First-principles data

formula; symmetry; observed; functional; wavenumber of the highest-lying longitudinal polar phonon [cm⁻¹]
rhombohedral RbUO₁₁N₃; R-3c; -; DFT (r2SCAN); 1581
uklonskovite (NaMg(SO₄)F·2H₂O); -; -; DFT (r2SCAN); 3639
orthorhombic MnCaSrS₃; Cmcm; -; r²SCAN and HSE06; 349
BaTaF7; Pa-3; -; DFT (r2SCAN); 651
Co2SiO4; Imma; -; r²SCAN+U and HSE06; 999
SrGeSe3; C2/m; -; r²SCAN and r²SCAN+rVV10; 339
triclinic VZr₁₅O₃₂; P1; -; r²SCAN+U and HSE06; 820
rhombohedral ZnFeTiP₃O₁₂; R3c; -; r²SCAN+U and HSE06; 1273
BaCa3F8; Pm-3m; -; DFT (r2SCAN); 434
monoclinic CuGeO₃; P2₁/c; -; r²SCAN and HSE06; 816
tetragonal CuCa₂O₂F₂; I4/mmm; -; PBEsol+U; 659
cotunnite-type CaF₂; -; CaF2 (fluorite, Fm-3m): zone-centre LO phonon 472 cm⁻¹ (80 K); DFT (r2SCAN); 511
orthorhombic TaLi₄N₃; Ibca; -; DFT (r2SCAN); 876
wurtzite-derived Mg₂SbN₃; -; -; DFT (r2SCAN); 805
rhombohedral LaKS₂; R-3m; -; r²SCAN and r²SCAN+rVV10; 294
Sr4MoO6; C2/c; -; r²SCAN+U and HSE06; 593
rhombohedral SrMnC₂O₆; R-3; -; r²SCAN+U and HSE06; 1561
CuMnF6; R-3; -; r²SCAN+U and HSE06; 715
Li2BeCl4; Pnma; -; DFT (r2SCAN); 641
orthorhombic Ga₆Ca₅O₁₄; Cmc2₁; -; DFT (r2SCAN); 802
monoclinic NbOI₂; C2; -; r²SCAN and r²SCAN+rVV10; 742
ABW-type LiZnPO₄·H₂O; -; -; DFT (r2SCAN); 3662
isokite (CaMgPO₄F); -; -; DFT (r2SCAN); 1117
triclinic NbMnLaBaO₆; P1; -; r²SCAN+U and HSE06; 740
Eu2H3Br; P-3m1; -; r²SCAN and HSE06; 1101
orthorhombic ZrMgSr₂S₅; Cmc2₁; -; DFT (r2SCAN); 433
monoclinic HfYF₇; P2₁; -; DFT (r2SCAN); 648
hexagonal Al₄SiC₄; -; -; DFT (r2SCAN); 913
trigonal Ni₂CaF₆; P-31m; -; r²SCAN+U and HSE06; 525
triclinic GaInZnTeSe₃; P1; -; r²SCAN and r²SCAN+rVV10; 256
rhombohedral Bi₆SeO₁₂; R-3; -; DFT (r2SCAN); 651
elpasolite AgCs₂SbCl₆; -; -; r²SCAN and r²SCAN+rVV10; 263